First-principles data

According to r2SCAN+rVV10, InO14P2Sb3 (No. 12) has a unit cell volume of 1508 Å³ and a number of atoms in the cell of 80.
At the r2SCAN+D3(BJ) level, CaO4Y2 (No. 63) shows a unit cell volume of 390.6 Å³ and a number of atoms in the cell of 28.